Calculated properties

| Formula | Space group | Functional | Convex hull distance ΔE_hull [meV atom⁻¹] | Cohesive energy [eV atom⁻¹] | Density [g/cc] |
|---|---|---|---|---|---|
| potassium rhodium zinc hydride (KRhZnH6) | P312, trigonal | r²SCAN | 12 | 2.66 | 3.35 |